First-principles data

AlAs2B3NP (Amm2, No. 38); PBEsol; unit-cell volume 201.5 Å³; number of atoms in the cell 16; volume per atom 12.59 Å³
TaNbP4 (P-1); PBEsol; unit-cell volume 187.1 Å³; number of atoms in the cell 12
C4MoTi3 (R-3m, No. 166); r2SCAN; unit-cell volume (hexagonal axes) 243.6 Å³; number of formula units Z 3
Hf3HF11 (Iba2); r2SCAN; unit-cell volume 738.6 Å³; number of formula units Z 4
Co4FeTi3 (Im-3m, No. 229); vdW-DF-cx; unit-cell volume 193.4 Å³; number of atoms in the cell 16
Si4TaZr (F222, No. 22); PET-MAD-S 1.6 (machine-learned potential); unit-cell volume (24 atoms) 367.1 Å³; volume per atom 15.30 Å³
B2 IrZr; LAK; unit-cell volume (2 atoms) 36.99 Å³
D0a NbNi3; r2SCAN; unit-cell volume 96.24 Å³; number of atoms in the cell 8